Calculated properties

[HSE06] Ru₃Hf₃Ge₂Si [P6̄2m]: unit cell volume = 142.4 Å³, number of formula units Z = 1, volume per atom = 15.82 Å³
[r2SCAN] Cu3Mn [R-3m] (remark: not the ground state): unit cell volume (hexagonal axes, 12 atoms) = 148.8 Å³, volume per atom = 12.40 Å³